{"compound": "monoclinic SnY6Ge2S3", "space_group": "No. 12", "method": "HSE06", "computed E_g^SOC [eV]": 0.00}
{"compound": "Cd0.743Zn0.257Se", "space_group": "F-43m", "system": "random alloy", "method": "HSE06", "computed E_g^SOC [eV]": 1.58, "computed E_g bowing factor [eV]": 0.38}